First-principles data

Sr2Mg2Ag (C2/c) | DFT-r2SCAN | energy above the convex hull 65 meV per atom | energy of cohesion 2.09 eV atom⁻¹ | N(E_F) 0.69 per eV per atom | band-structure Sommerfeld coefficient γ_band 8.20 mJ/(mol K²) | mass density 3.45 g/cm³
LaNi₂AsN (No. 63) | DFT-r2SCAN | 50 K vibrational entropy 10.0 J/(mol K) | 100 K vibrational entropy 43.0 J/(mol K) | 200 K vibrational entropy 103.5 J/(mol K) | 298 K vibrational entropy 147.0 J/(mol K) | 600 K vibrational entropy 230.0 J/(mol K) | 1000 K vibrational entropy 292.5 J/(mol K)
Ca₂AgN (No. 63) | DFT-r2SCAN | energy above the convex hull 0.0 meV per atom | energy of cohesion 3.66 eV atom⁻¹ | N(E_F) 0.12 per eV per atom | band-structure Sommerfeld coefficient γ_band 1.12 mJ/(mol K²) | mass density 4.16 g/cm³
La₂Ru₃Ni (No. 166) | PBEsol+DMFT | γ 10.644 mJ/(mol K²)
MAX-phase niobium gallium carbide (Nb2GaC) | PBEsol+DMFT | γ 4.568 mJ/(mol K²)
Au₅Zn₈ with Ni substituted for 4 of the 10 Au atoms and Sn for 2 of the 16 Zn atoms | DFT-r2SCAN (remark: it fails the test of stability) | relative volume change upon formation from the pure elements -5.34 % | heat of formation -0.193 eV/atom | energy relative to the lowest-energy decomposition products 0.022 eV/atom
V₄C (No. 141) | DFT-r2SCAN | energy above the convex hull 95 meV per atom | energy of cohesion 5.51 eV atom⁻¹ | N(E_F) 0.51 per eV per atom | band-structure Sommerfeld coefficient γ_band 6.05 mJ/(mol K²) | mass density 6.08 g/cm³
Hf₃Cu₄Ge₄ (No. 71) | DFT-r2SCAN | energy above the convex hull 46 meV per atom | energy of cohesion 4.97 eV atom⁻¹ | N(E_F) 0.40 per eV per atom | band-structure Sommerfeld coefficient γ_band 10.4 mJ/(mol K²) | mass density 10.59 g/cm³ | SOC-corrected formation energy -0.403 eV atom⁻¹